{"compound": "Zn₃Ni₂Sc₃", "space_group": "Cmcm, no. 63", "method": "r²SCAN", "shear modulus [GPa]": 20, "Young's modulus [GPa]": 55}
{"compound": "RhTiCa", "space_group": "P4/nmm, no. 129", "method": "r²SCAN", "shear modulus [GPa]": 17.0, "Young's modulus [GPa]": 46.5, "Poisson ratio": 0.37, "density [g/cm³]": 4.74, "hydrostatic bulk modulus [GPa]": 53.1, "universal anisotropy index": 1.3}